DFT results

1. Na2N (space group Imm2): rev-vdW-DF2 volume of the unit cell (36 atoms) 884.5 Å³
2. Al2 Co3 Ti1 (space group P4/mmm): r²SCAN (remark: doubtful) cell volume 71.97 Å³, number of formula units Z 1
3. Ba1 Bi1 K1 (space group Pnma): HSE06+D3 cell volume V 476.0 Å³, number of formula units Z 4, volume per atom 39.67 Å³
4. Au1 Cd1 Rh1 Y1 (space group Pmmm): rev-vdW-DF2 unit cell volume (Z = 1) 77.11 Å³
5. C1 Mg2 Ti2 (space group P-3m1): r²SCAN unit cell volume 83.55 Å³, number of atoms in the cell 5
6. B1 Co1 Li1 O3 (space group P-1): r2SCAN+U volume of the conventional unit cell 116.6 Å³, number of formula units Z 2
7. Au1 Cs1 I4 O12 (space group I-4): r²SCAN conventional cell volume (36 atoms) 734.0 Å³
8. Cr3Co (space group Cmcm): GGA-PBEsol (remark: doubtful) cell volume V 177.4 Å³, number of formula units Z 4, volume per atom 11.09 Å³
9. In2 O1 (space group Pn-3m): PET-MAD-S 1.6 (machine-learned potential) unit cell volume (6 atoms) 123.9 Å³
10. SrCa3Pt4Ga2 (space group C2): r²SCAN unit cell volume 435.7 Å³, number of formula units Z 2
11. O12 Sc6 W1 (space group R-3): HSE volume of the conventional unit cell (hexagonal axes) 643.7 Å³, number of formula units Z 3
12. K1 Lu1 Te2 (space group P-3m1): HSE cell volume V 140.4 Å³, number of atoms in the cell 4